Calculated properties

With r2SCAN, we obtain for Rh4PtIn5 (P4/mmm) a DOS at E_F of 0.36 per eV per atom. With r2SCAN+rVV10, we obtain for rubidium silver rhenium bromide (RbAg₂ReBr₈) (#2) a DOS at E_F of 0.22 per eV per atom. Calculations on intermetallic Fe₂Ni₈Cu (#12) with r2SCAN yield a DOS at E_F of 0.85 per eV per atom. Calculations on intermetallic Mn₅Sn₇ (#107) with r2SCAN yield a DOS at E_F of 0.50 per eV per atom.